{"formula": "R-3m Bi2Te2Se(0001) on F-43m SiC(110)", "xc": "r²SCAN+rVV10 with HSE06 band edges", "VBO (film − the substrate) [eV]": 0.50}
{"formula": "Fm-3m NaBr(100) on R3m InSe(0001)", "xc": "r²SCAN+rVV10 with HSE06 band edges", "VBO (film − the substrate) [eV]": -1.20, "CBO (film − the substrate) [eV]": 3.01}
{"formula": "AlGaAs₂(100) [zincblende (110)] covered by SiGe(110)", "xc": "r²SCAN+rVV10 with HSE06 band edges", "VBO (film − the substrate) [eV]": 0.627, "CBO (film − the substrate) [eV]": -0.115}
{"formula": "CuInTe₂(110) covered by AgInTe₂(110)", "xc": "r²SCAN+rVV10 with HSE06 band edges", "VBO (film − the substrate) [eV]": -0.12, "CBO (film − the substrate) [eV]": -0.15}
{"formula": "PdSe(001) covered by Sb₂S₃(100)", "xc": "r²SCAN+rVV10 with HSE06 band edges", "VBO (film − the substrate) [eV]": -0.597, "CBO (film − the substrate) [eV]": 0.280}
{"formula": "I4/mmm Sr3Ti2O7(001) on P63/mmc WSe2(0001)", "xc": "r²SCAN+rVV10 with HSE06 band edges", "VBO (film − the substrate) [eV]": -0.13, "CBO (film − the substrate) [eV]": 1.91}
{"formula": "rhombohedral Al₂O₃(011̄2) covered by PbSb₂O₆(101̄1)", "xc": "r²SCAN+rVV10 with HSE06 band edges", "VBO (film − the substrate) [eV]": 1.30, "CBO (film − the substrate) [eV]": -3.69}
{"formula": "Rb₂PtS₂(001) covered by Sc₂O₃(100)", "xc": "r²SCAN+rVV10 with HSE06 band edges", "VBO (film − the substrate) [eV]": -1.16, "CBO (film − the substrate) [eV]": 2.11}
{"formula": "BaSnO₃(110) covered by SrGd₂O₄(001)", "xc": "r²SCAN+rVV10 with HSE06 band edges", "remark": "4f levels left out", "VBO (film − the substrate) [eV]": 1.12, "CBO (film − the substrate) [eV]": 3.63}
{"formula": "F-43m CdTe(110) on Fm-3m Na2O(110)", "xc": "r²SCAN+rVV10 with HSE06 band edges", "VBO (film − the substrate) [eV]": 1.08, "CBO (film − the substrate) [eV]": -1.22}
{"formula": "P-3m1 Rb2PtC2(10-10) on Pm-3m SrTiO3(110)", "xc": "r²SCAN+rVV10 with HSE06 band edges", "VBO (film − the substrate) [eV]": 3.14, "CBO (film − the substrate) [eV]": 1.29}
{"formula": "InGaSb₂(112) [zincblende (110)] covered by CaSc₂O₄(001)", "xc": "r²SCAN+rVV10 with HSE06 band edges", "VBO (film − the substrate) [eV]": -3.41, "CBO (film − the substrate) [eV]": 1.68}
{"formula": "LaSF(101) covered by La₂O₂S(011̄1), fit 2", "xc": "r²SCAN+rVV10 with HSE06 band edges", "VBO (film − the substrate) [eV]": -0.466, "CBO (film − the substrate) [eV]": 1.26}
{"formula": "BaSe₃(001) covered by Te(101̄0), fit 2", "xc": "r²SCAN+rVV10 with HSE06 band edges", "VBO (film − the substrate) [eV]": 1.46, "CBO (film − the substrate) [eV]": 0.0135}
{"formula": "MgSiAs₂(100) covered by Zn₂SnO₄(101) [spinel (111)]", "xc": "r²SCAN+rVV10 with HSE06 band edges", "VBO (film − the substrate) [eV]": -2.59, "CBO (film − the substrate) [eV]": -1.53}
{"formula": "P42/nmc HgI2(001) on Fmmm Cs2P3(001), fit 2", "xc": "r²SCAN+rVV10 with HSE06 band edges", "VBO (film − the substrate) [eV]": -0.335, "CBO (film − the substrate) [eV]": 0.0452}
{"formula": "AlAs(110) covered by CuBr(110)", "xc": "r²SCAN+rVV10 with HSE06 band edges", "remark": "not checked against measurements", "VBO (film − the substrate) [eV]": -0.35, "CBO (film − the substrate) [eV]": -0.14}
{"formula": "In₄Te₃(010) covered by RbCaF₃(100)", "xc": "r²SCAN+rVV10 with HSE06 band edges", "VBO (film − the substrate) [eV]": -5.49, "CBO (film − the substrate) [eV]": 2.76}
{"formula": "CaPdF₆(011̄2) covered by trigonal GeO₂(101̄0)", "xc": "r²SCAN+rVV10 with HSE06 band edges", "VBO (film − the substrate) [eV]": 0.75, "CBO (film − the substrate) [eV]": 1.75}
{"formula": "Fm-3m SrTe(100) on Pm-3m SrTiO3(100)", "xc": "r²SCAN+rVV10 with HSE06 band edges", "VBO (film − the substrate) [eV]": 2.63, "CBO (film − the substrate) [eV]": 1.49}
{"formula": "SrO(100) covered by Se(101̄0)", "xc": "r²SCAN+rVV10 with HSE06 band edges", "VBO (film − the substrate) [eV]": 0.820, "CBO (film − the substrate) [eV]": -2.38}
{"formula": "Pn-3m Cu2O(111) on 6H SiC(0001)B", "xc": "r²SCAN+rVV10 with HSE06 band edges", "VBO (film − the substrate) [eV]": 0.17, "CBO (film − the substrate) [eV]": -0.79}
{"formula": "F-43m BeTe(110) on P63mc CdS(11-20)", "xc": "r²SCAN+rVV10 with HSE06 band edges", "VBO (film − the substrate) [eV]": 1.11, "CBO (film − the substrate) [eV]": 1.30}
{"formula": "AlInP₂(100) [zincblende (110)] covered by KErS₂(101̄4)", "xc": "r²SCAN+rVV10 with HSE06 band edges", "remark": "4f levels left out", "VBO (film − the substrate) [eV]": -0.99, "CBO (film − the substrate) [eV]": 0.03}